Calculated properties

Ca2YGaTe5 (Cmc21) by r2SCAN+rVV10 -> volume 31 Å³ per atom
rhombohedral Pd (R-3m) by PBEsol -> resistivity times mean free path, ρλ (along c) 7.291 10⁻¹⁶ Ω m²